Compound, Space group, Case, Theory, Result
KGaGe2S6, P1, -, "PBEsol, harmonic", "PBEsol zero-point energy 38.7 meV atom⁻¹; S_vib (298 K, PBEsol) 322 J/(mol K); vibrational heat capacity at 298 K from PBEsol harmonic phonon calculations 224 J/(mol K)"
AlVO4, I-4, -, "PBEsol, harmonic", "PBEsol zero-point energy 81.1 meV atom⁻¹; S_vib (298 K, PBEsol) 123.6 J/(mol K); vibrational heat capacity at 298 K from PBEsol harmonic phonon calculations 103.8 J/(mol K)"
cesium lithium mercury sulfide (CsLi3Hg2S4), I-4m2, -, "PBEsol, harmonic", "PBEsol zero-point energy 34.5 meV atom⁻¹; S_vib (298 K, PBEsol) 356 J/(mol K); vibrational heat capacity at 298 K from PBEsol harmonic phonon calculations 229 J/(mol K)"
barium silver tin sulfide (BaAg2SnS4), I222, element: Ba, "PBEsol, harmonic", "PBEsol zero-point energy 28.9 meV atom⁻¹; S_vib (298 K, PBEsol) 316.8 J/(mol K); phonon band centre of the Ba sublattice (DFT-PBEsol) 75 1/cm; PBEsol average force constant of barium 53 N/m"